First-principles data

Calculations on the Mo-Ni compound MoNi3 (Pm-3n) with PBEsol+DMFT yield an electronic heat capacity coefficient γ of 2.924 mJ/(mol K²).
Calculations on the Rh-Ni-Cu compound RhNiCu2 (Pmm2) with PBEsol+DMFT yield an electronic heat capacity coefficient γ of 20.824 mJ/(mol K²).
Calculations on the Ti-Nb compound TiNb2 (Fd-3m) with PBEsol+DMFT yield an electronic heat capacity coefficient γ of 19.848 mJ/(mol K²).
Calculations on the Ti-Co-Al compound Ti3Co4Al (Fmmm) with PBEsol+DMFT yield an electronic heat capacity coefficient γ of 35.952 mJ/(mol K²).
With PBEsol+DMFT, we obtain for the Sc-Ni-Zn compound Sc3NiZn2 (P-3m1) an electronic heat capacity coefficient γ of 10.404 mJ/(mol K²).
With PBEsol+DMFT, we obtain for the Sc-Ti-Ir compound Sc2Ti2Ir3 (R-3m) an electronic heat capacity coefficient γ of 9.247 mJ/(mol K²).
With PBEsol+DMFT, we obtain for lanthanum nickel aluminum silicide (La2Ni4Al3Si) (P-4m2) (in the La2Pd4Al3Si lattice) an electronic heat capacity coefficient γ of 21.68 mJ/(mol K²).
With PBEsol+DMFT, we obtain for the (10-11) surface of AlB2-type CrB2 (P6/mmm) (3.9 Å film) an electronic heat capacity coefficient γ of 18.597 mJ/(mol K²).
With PBEsol+DMFT, we obtain for the Os-Ni-Cu compound OsNi6Cu (P4/mmm) an electronic heat capacity coefficient γ of 26.368 mJ/(mol K²).
Calculations on the Co-Cu compound CoCu3 (P-6m2) with PBEsol+DMFT yield an electronic heat capacity coefficient γ of 29.820 mJ/(mol K²).
Calculations on LaPtNi (Imma) with PBEsol+DMFT yield an electronic heat capacity coefficient γ of 3.408 mJ/(mol K²).
With PBEsol+DMFT, we obtain for Cr4Zn2CAs (P-3m1) an electronic heat capacity coefficient γ of 36.512 mJ/(mol K²).